Simulation summary

| formula | space group | theory | volume-normalised absorption cross-section of a small spherical particle in water over 400–700 nm [μm²/μm³] | volume-normalised absorption cross-section of a small spherical particle in water over 700–1350 nm [μm²/μm³] |
|---|---|---|---|---|
| ScMg3 | Pm-3m | r²SCAN | 19 | 5.6 |
| La<sub>5</sub>As<sub>4</sub>Te | C2/m | r2SCAN+rVV10 | 9.5 | 2.1 |
| La<sub>6</sub>Au<sub>5</sub>Ge | Immm | r²SCAN | 27 | 5.5 |
| Ca<sub>2</sub>YPt<sub>4</sub>Ge<sub>3</sub> | P-4m2 | r²SCAN | 19 | 8.5 |
| HfPdAu | Cmmm | r²SCAN | 8.6 | 8.0 |
| Y<sub>3</sub>Ga<sub>3</sub>AlGe<sub>2</sub> | P-62m | r²SCAN | 11 | 3.5 |
| Ca<sub>5</sub>MgZn | P4/mmm | r²SCAN | 53 | 6.0 |
| CsCl-type CaPd | - | r²SCAN | 39 | 3.6 |
| MnFeCoSi | F-43m | r²SCAN | 6.9 | 4.2 |
| TaIr3Ga2 | P4/mmm | r²SCAN | 13 | 7.3 |
| Ba3Pt7Cu2 | R-3m | r²SCAN | 16 | 3.3 |
| TiNi<sub>6</sub>Al | P4/mmm | r²SCAN | 11 | 2.4 |
| MgHf2Zn2 | P4/mbm | r²SCAN | 19 | 4.5 |
| orthorhombic PrPd2Ga | Pnma | r²SCAN | 16 | 5.5 |
| CaIr<sub>2</sub>Zn<sub>9</sub> | I4<sub>1</sub>/amd | r²SCAN | 16 | 4.3 |
| K<sub>2</sub>YHfS<sub>4</sub> | P2/m | r²SCAN | 2.5 | 16 |
| Ti<sub>5</sub>P<sub>2</sub> | C2/c | r²SCAN | 16 | 4.5 |
| CaZn<sub>2</sub>GaAl | Imm2 | r²SCAN | 13 | 7.8 |
| La<sub>3</sub>PtIn | C2/m | r²SCAN | 22 | 5.1 |
| rhombohedral Ac2RhCl | R-3m | r2SCAN+rVV10 | 18 | 8.3 |
| ZrFe<sub>4</sub>Ir | F-43m | r²SCAN | 13 | 3.5 |
| Mg6Zn5In | P2/m | r²SCAN | 8.0 | 0.92 |
| Sc6Ni7Zn16 | Fm-3m | r²SCAN | 21 | 5.3 |
| Sr<sub>2</sub>IrCu<sub>3</sub>Sn<sub>4</sub> | P-4m2 | r²SCAN | 25 | 4.7 |
| ZrIrP | P2<sub>1</sub>/m | r²SCAN | 9.6 | 3.6 |
| LiBaIn | I4/mmm | r²SCAN | 26 | 5.7 |
| Mg<sub>6</sub>Cu<sub>2</sub>Zn | Immm | r²SCAN | 8.2 | 1.7 |
| Ti<sub>4</sub>Ta<sub>2</sub>C<sub>5</sub> | C2/m | r²SCAN | 14 | 5.7 |
| Au<sub>2</sub>AgIn | Pmmn | r²SCAN | 19 | 2.3 |
| Y<sub>2</sub>CuAs<sub>2</sub> | P6<sub>3</sub>/mmc | r²SCAN | 17 | 3.4 |
| Ti<sub>2</sub>Nb<sub>2</sub>Mo<sub>3</sub> | C2/m | r²SCAN | 11 | 3.5 |
| BaMg<sub>5</sub>Ga<sub>3</sub> | Cmcm | r²SCAN | 15 | 5.3 |